DFT results

compound  space group  functional  result
Ga1 Mg2 Rh2  P4/mbm  DFT-r2SCAN  mean Bader charge (Mg) 1.57 e; mean Bader charge (Rh) -1.63 e; mean Bader charge (Ga) 0.12 e
O2 Rb1 Tm1  R-3m  DFT-r2SCAN  mean Bader charge (Rb) 0.81 e; mean Bader charge (Tm) 2.14 e; mean Bader charge (O) -1.47 e
C8H6Br2O4  P21/c  r²SCAN+rVV10  mean Bader charge (C) 0.52 e; mean Bader charge (H) 0.07 e; mean Bader charge (O) -1.15 e; mean Bader charge (Br) 0.00 e
Na2Zn3SnAs4  Cm  DFT-r2SCAN  mean Bader charge (Na) 0.85 e; mean Bader charge (Zn) 0.54 e; mean Bader charge (Sn) 0.77 e; mean Bader charge (As) -1.02 e
Au3 Sc4 Zn1  R-3m  DFT-r2SCAN  mean Bader charge (Sc) 1.61 e; mean Bader charge (Au) -1.87 e; mean Bader charge (Zn) -0.84 e
Al1 Ir3 Sc4  P4/mmm  DFT-r2SCAN  mean Bader charge (Sc) 1.58 e; mean Bader charge (Ir) -2.01 e; mean Bader charge (Al) -0.30 e
Rh5 Ta1 Zr6  Immm  DFT-r2SCAN  mean Bader charge (Zr) 1.43 e; mean Bader charge (Ta) -0.73 e; mean Bader charge (Rh) -1.57 e
Ni2 Si2 Tm1  I4/mmm  DFT-r2SCAN  mean Bader charge (Tm) 1.68 e; mean Bader charge (Ni) -0.63 e; mean Bader charge (Si) -0.21 e
TmTl3  Pm-3m  DFT-r2SCAN  mean Bader charge (Tm) 1.49 e; mean Bader charge (Tl) -0.50 e
Au2 Pd2 Sc1  C2/m  DFT-r2SCAN  mean Bader charge (Sc) 1.71 e; mean Bader charge (Pd) -0.35 e; mean Bader charge (Au) -0.51 e
Gd1 Mn1 S3 Tl1  Cmcm  r²SCAN+rVV10  mean Bader charge (Tl) 0.66 e; mean Bader charge (Gd) 1.90 e; mean Bader charge (Mn) 1.12 e; mean Bader charge (S) -1.22 e
KAsO3  P212121  DFT-r2SCAN  mean Bader charge (K) 0.89 e; mean Bader charge (As) 2.76 e; mean Bader charge (O) -1.22 e
Sr2Pd4Sn3Si  P-4m2  DFT-r2SCAN  mean Bader charge (Sr) 1.42 e; mean Bader charge (Pd) -0.87 e; mean Bader charge (Sn) 0.21 e; mean Bader charge (Si) -0.01 e
Ca2Zn10Al  Pnnm  DFT-r2SCAN  mean Bader charge (Ca) 1.38 e; mean Bader charge (Zn) -0.38 e; mean Bader charge (Al) 1.06 e
Ba1 F3 Li1  Pm-3m  DFT-r2SCAN  mean Bader charge (Li) 0.91 e; mean Bader charge (Ba) 1.71 e; mean Bader charge (F) -0.87 e
BaEr2Si3O10  P21/m  DFT-r2SCAN  mean Bader charge (Ba) 1.67 e; mean Bader charge (Er) 2.27 e; mean Bader charge (Si) 3.32 e; mean Bader charge (O) -1.62 e
C15H22AlNO  P-1  r²SCAN+rVV10  mean Bader charge (N) -1.29 e; mean Bader charge (Al) 2.43 e; mean Bader charge (O) -1.23 e
C1 Fe1 Mg1 Mn2  P4/mmm  DFT-r2SCAN  mean Bader charge (Mg) 1.53 e; mean Bader charge (Mn) 0.17 e; mean Bader charge (Fe) -0.10 e; mean Bader charge (C) -1.75 e
CoPtB  Fdd2  DFT-r2SCAN  mean Bader charge (Co) 0.31 e; mean Bader charge (Pt) -0.31 e; mean Bader charge (B) 0.00 e
Ba2 Ca3 Pt4  P21/c  DFT-r2SCAN  mean Bader charge (Ba) 1.20 e; mean Bader charge (Ca) 1.35 e; mean Bader charge (Pt) -1.62 e
Co1 Sn1 Y1  C2/m  DFT-r2SCAN  mean Bader charge (Y) 1.58 e; mean Bader charge (Co) -0.91 e; mean Bader charge (Sn) -0.67 e
NiPtAl  I4mm  DFT-r2SCAN  mean Bader charge (Ni) -0.80 e; mean Bader charge (Pt) -1.31 e; mean Bader charge (Al) 2.11 e
V6WAl  Pm-3  DFT-r2SCAN  mean Bader charge (V) 0.35 e; mean Bader charge (W) -1.72 e; mean Bader charge (Al) -0.40 e
C15H11IO4  P-1  r²SCAN+rVV10  mean Bader charge (C) 0.25 e; mean Bader charge (H) 0.07 e; mean Bader charge (O) -1.19 e; mean Bader charge (I) 0.15 e
Al1 Ir1 Y2  P21/m  DFT-r2SCAN  mean Bader charge (Y) 1.56 e; mean Bader charge (Ir) -3.02 e; mean Bader charge (Al) -0.10 e
Rb6MnTe4  P63mc  r²SCAN+rVV10  mean Bader charge (Rb) 0.76 e; mean Bader charge (Mn) 0.92 e; mean Bader charge (Te) -1.38 e
Cu1 Se4 Sr1 Te2  I-42m  r²SCAN+rVV10  mean Bader charge (Sr) 1.56 e; mean Bader charge (Cu) 0.43 e; mean Bader charge (Te) 0.38 e; mean Bader charge (Se) -0.69 e
Mn1 O6 Pb1 Pt1  P-31c  DFT-r2SCAN  mean Bader charge (Pb) 2.14 e; mean Bader charge (Mn) 2.00 e; mean Bader charge (Pt) 1.71 e; mean Bader charge (O) -0.98 e
B1 Cu1 La1 N1  P4/nmm  DFT-r2SCAN  mean Bader charge (La) 1.71 e; mean Bader charge (Cu) -0.06 e; mean Bader charge (B) 0.43 e; mean Bader charge (N) -2.07 e
PaSe2BrCl  P-1  r²SCAN+rVV10  mean Bader charge (Pa) 2.18 e; mean Bader charge (Se) -0.45 e; mean Bader charge (Br) -0.61 e; mean Bader charge (Cl) -0.67 e
Cu1 Pt3 Si4 Y2  P-4m2  DFT-r2SCAN  mean Bader charge (Y) 1.80 e; mean Bader charge (Pt) -2.18 e; mean Bader charge (Cu) -0.19 e; mean Bader charge (Si) 0.78 e
Ga1 Pt1 Ti1  Cm  DFT-r2SCAN  mean Bader charge (Ti) 1.54 e; mean Bader charge (Pt) -1.78 e; mean Bader charge (Ga) 0.23 e